Computed values

Compound & Space group & Case & Method & Result \\
\hline
tetragonal NbVB (niobium vanadium boride) & I4/mmm, No. 139 & (100) surface plane, 6.6 Å film & PBEsol & electronic DOS in a window of about ±0.2 eV centered on the Fermi energy 0.856 states/eV per atom \\
tetragonal SrNiRuGe₂ (strontium nickel ruthenium germanide) & I4̄m2, No. 119 & +1.5% biaxial strain in the (001) plane & rMS-RPBEl & electronic DOS in a window of about ±0.2 eV centered on the Fermi energy 0.401 states/eV per atom; elastic strain energy 3.980 meV atom⁻¹; average in-plane stress (σ_xx + σ_yy)/2 (tensile > 0) 2.231 GPa \\
tetragonal intermetallic Co₈Cu & I4/mmm, No. 139 & - & r²SCAN & electronic DOS in a window of about ±0.2 eV centered on the Fermi energy 0.655 states/eV per atom; spin polarization around the Fermi energy -63.08 %; largest atomic spin magnetic moment 1.842 Bohr magnetons \\
trigonal CdSnSe (cadmium tin selenide) & P3m1, No. 156 & - & AM05 & electronic DOS in a window of about ±0.2 eV centered on the Fermi energy 0.339 states/eV per atom; avg. Fermi velocity v_F 7.829 10⁵ m/s \\